Simulation summary

## LaPtCuGe$_2$(103) surface [P4/nmm, no. 129]
r2SCAN results
surface energy: 1.2 J/m2

## Bi2MnTiO6 [Pm], (021) surface
r²SCAN+U results
remark: may be polar
surface energy: 0.8 J/m2

## Ba$_3$Ta$_4$O$_{12}$(11$\bar{2}$0) surface [P$\bar{6}$m2, no. 187]
r2SCAN results
surface energy: 1.0 J/m2

## Tl$_2$CdGeS$_4$(110) surface [I$\bar{4}$2m, no. 121]
r2SCAN results
surface energy: 0.1 J/m2

## MgPd$_2$Pt$_5$(001) surface [I4/mmm, no. 139]
r²SCAN+rVV10 results
surface energy: 2.2 J/m2

## Ca$_3$La$_2$Si$_4$(100) surface [P2$_1$/c, no. 14], Si termination above La
r2SCAN results
surface energy: 1.2 J/m2

## Sc5Si4 [Pnma], (100) surface
r2SCAN results
surface energy: 1.3 J/m2

## SrIrNiZn(11$\bar{2}$0) surface [R3m, no. 160], 6.3 Å film
r2SCAN results
surface energy: 1.4 J/m2

## Sc$_2$RuIn(001) surface [P4/mmm, no. 123]
r2SCAN results
surface energy: 1.1 J/m2

## RhGa$_3$(011) surface [Cmcm, no. 63]
r2SCAN results
surface energy: 1.2 J/m2

## MoMn4Fe3 [Fmmm], (001) surface
r2SCAN results
surface energy: 2.2 J/m2

## Ag$_5$Cu$_2$(100) surface [C2/m, no. 12], 4.7 Å film
HSE06 results
remark: doubtful: it includes the strain energy of another functional's geometry
surface energy: 1.0 J/m2

## Ba2IrO4 [I4/mmm], (100) surface, 4.0 Å film
HSE06 results
remark: doubtful: it includes the strain energy of another functional's geometry
surface energy: 0.7 J/m2

## Ca$_7$Ta$_{16}$TeO$_{48}$(001) surface [Cm, no. 8]
r2SCAN results
remark: may be polar
surface energy: 1.1 J/m2

## Ba2CdTe3 [Pnma], (101) surface
r²SCAN+rVV10 results
surface energy: 0.5 J/m2

## La3GaSi [P21/m], (010) surface, 7.3 Å film
MS1 results
remark: doubtful: it includes the strain energy of another functional's geometry
surface energy: 0.9 J/m2

## Ba$_2$Y$_3$Ge$_4$(010) surface [Pnma, no. 62]
r2SCAN results
surface energy: 0.7 J/m2

## Ca$_3$Nb$_2$O$_8$(112) surface [I4$_1$/a, no. 88]
r2SCAN results
surface energy: 0.9 J/m2

## Sr$_3$ZnON$_2$(001) surface [P4/mmm, no. 123]
r2SCAN results
remark: may be polar
surface energy: 0.8 J/m2

## Cs$_4$Mg$_3$Cd$_3$Te$_8$(103) surface [I222, no. 23]
r²SCAN+rVV10 results
surface energy: 0.4 J/m2

## ScTaN2 [P63/mmc], (10-10) surface
r2SCAN results
surface energy: 2.4 J/m2

## chalcopyrite NaPN2 [I-42d], (100) surface
r2SCAN results
surface energy: 1.8 J/m2

## BaCu$_2$Ni$_2$F$_{12}$(100) surface [Pn$\bar{3}$, no. 201]
r²SCAN+U results
surface energy: 0.5 J/m2

## SbAsSe$_3$(101) surface [Pnma, no. 62]
r²SCAN+rVV10 results
surface energy: 0.2 J/m2